Simulation summary

Q: What does rSCAN give for AgCu2Al in Pm, #6 (under uniaxial strain of +1.2% in the [010] direction)?
A: The density of electronic states g(E) within roughly 0.2 eV on either side of the Fermi level is 0.267 states/eV per atom.

Q: What does HSE06 give for ordered Al0.8Ga0.2 in I4/m, #87 (at the lattice parameters of Al4Si)?
A: The density of electronic states g(E) within roughly 0.2 eV on either side of the Fermi level is 0.316 states/eV per atom.